First-principles data

compound, symmetry, theory, result
Cd3S2Se, P31m, PET-OMat-S (machine-learned potential), unit cell volume 328.5 Å³; number of atoms in the cell 12
CaBi2, Cmcm, RPBE, unit cell volume (12 atoms) 392.6 Å³
calcium pyroselenite (CaSe2O5), Pbcn, r2SCAN, unit cell volume 523.2 Å³; number of formula units Z 4
Ag2AuCu2, Cm, r2SCAN, unit cell volume (10 atoms) 150.9 Å³
Ti2ZnC MAX phase, -, LDA, unit cell volume (Z = 2) 103.9 Å³
FeNi2Pt, I4/mmm, r2SCAN+rVV10, unit cell volume (8 atoms) 96.80 Å³
FeB-type zirconium monosilicide, -, PET-MAD-S 1.6 (machine-learned potential), unit cell volume (8 atoms) 141.6 Å³
rock-salt HfC, Fm-3m, PBE+rVV10L, unit cell volume 99.79 Å³; number of atoms in the cell 8; volume per atom 12.47 Å³